When C₁₆H₁₄F₂N₂O₂ (space group P1̄) is calculated with r2SCAN+rVV10, the electron occupation of the 2p subshell per nitrogen atom is 3.8, the DOS-weighted average of E − E_VBM over occupied N 2p states is -5.96 eV, the electron occupation of the 2p subshell per fluorine atom is 5.2 and the DOS-weighted average of E − E_VBM over occupied F 2p states is -5.77 eV. When Fm-3m GeTe(111) on R-3 SbI3(0001) is calculated with r2SCAN+rVV10, the interface separation energy is 0.31 J m⁻², the minimum interfacial distance is 3.39 Å and the potential step due to the interface dipole is 0.19 eV.